* rhombohedral YTi$_{2}$Zn$_{9}$ (space group R$\bar{3}$m, no. 166): DFT (r2SCAN) DOS at the Fermi level 0.33 per eV per atom
* monoclinic Ti$_{2}$RhAu$_{6}$ (space group C2/m, no. 12): DFT (r2SCAN) DOS at the Fermi level 0.47 per eV per atom